Simulation summary

Compound & Symmetry & Functional & Result \\
\hline
Sn (elemental tin) & R3̄ & r2SCAN meta-GGA & volume of the unit cell (hexagonal axes, 24 atoms) 754.5 Å³; volume per atom 31.44 Å³ \\
magnesium metasilicate post-perovskite & - & r2SCAN meta-GGA & unit-cell volume (20 atoms) 162.5 Å³ \\
GaInAsSb & Ima2 & PET-OMAD-S (machine-learned potential) & cell volume 908.2 Å³; number of formula units Z 8 \\
Mo₃Ti₃CN₂ & P31m & r2SCAN meta-GGA & unit cell volume 110.5 Å³; number of atoms in the cell 9 \\
CuAlTe2 & I-42d & r2SCAN+rVV10 & cell volume V (16 atoms) 432.5 Å³ \\
C₂H₂Cl₄ & P2₁/c & r2SCAN+D3(BJ) & conventional cell volume (64 atoms) 1139 Å³ \\
ordered Ge₀.₂Si₀.₈C & Cm & DFT (PBE) & unit-cell volume 216.5 Å³; number of atoms in the cell 20; volume per atom 10.83 Å³ \\
CoFe₄ & Fmmm & MEAM (force field) & unit-cell volume (20 atoms) 232.0 Å³ \\
TiN (titanium mononitride) & F4̄3m & SCAN & unit cell volume 95.74 Å³; number of formula units Z 4 \\
SnAlPd & F4̄3m & HSE06 hybrid DFT & unit-cell volume (12 atoms) 233.2 Å³; volume per atom 19.43 Å³ \\
Ag₂CuNi₉ & C2/m & EAM (force field) & unit-cell volume 293.8 Å³; number of formula units Z 2 \\
Li₂NiMnP₂O₈ & Pmc2₁ & r2SCAN+U & cell volume (28 atoms) 287.8 Å³ \\
Ti₂MnAs₂O₁₀ & P2₁/c & PBE+U & volume of the conventional unit cell (Z = 2) 401.1 Å³ \\
ZnNiCoZr & F4̄3m & DFT (PBEsol) & unit cell volume (Z = 4) 214.4 Å³ \\
KSb & P2₁/c & B3LYP & volume of the conventional unit cell 652.2 Å³; number of formula units Z 8 \\
KNO & P2₁/c & r2SCAN meta-GGA & unit-cell volume (12 atoms) 187.6 Å³ \\
CoB (cobalt monoboride) & P6₃/mmc & r2SCAN+rVV10 & conventional cell volume 31.84 Å³; number of formula units Z 2 \\
Sc₂SeTe₂ & R3m & r2SCAN+rVV10 & cell volume (hexagonal axes) 838.6 Å³; number of atoms in the cell 30; volume per atom 27.95 Å³ \\
AlIn₃O₆ & Pna2₁ & r2SCAN meta-GGA & volume of the unit cell 498.0 Å³; number of formula units Z 4 \\
TiAl (titanium monoaluminide) & R3̄m & EAM (force field) & unit-cell volume (hexagonal axes, 12 atoms) 210.3 Å³; volume per atom 17.52 Å³ \\
InHfCo₂ & P4/mmm & r2SCAN meta-GGA & unit cell volume 62.68 Å³; number of atoms in the cell 4 \\
D03-ordered triiron aluminide & - & LAK & cell volume V 206.2 Å³; number of formula units Z 4 \\
Ga₃InPAs₃ & Pmm2 & PET-OMat-S (machine-learned potential) & cell volume V 195.2 Å³; number of atoms in the cell 8; volume per atom 24.40 Å³ \\
AgMoTiHf & P4mm & DFT (PBEsol) & cell volume (Z = 1) 69.02 Å³ \\